DFT results

Task: estimate the r²SCAN+rVV10 result for C14H21NO (P21).
Answer: ΔE_hull 133 meV atom⁻¹, crystal binding energy relative to isolated atoms 4.58 eV atom⁻¹ and density 1.27 g/cm3

Q: What does r2SCAN give for ZrW2 (Fd-3m)?
A: The Raman shift of the strongest line is 205 1/cm.

Q: What does optB88-vdW give for Hf₂NbTe₂ (#139)?
A: The density of states within about 0.2 eV of the Fermi energy is 0.521 states/eV per atom.

Task: estimate the HSE06 result for lithium aluminum hydroxide chloride (LiAl₂(OH)₆Cl) (#193).
Answer: electronic part of the relative permittivity (ε_el) 2.33, refractive index 1.53, optical anisotropy Δn 0.045, sub-bandgap reflectance 0.043 and electronic polarizability volume 11.6 Å³ per formula unit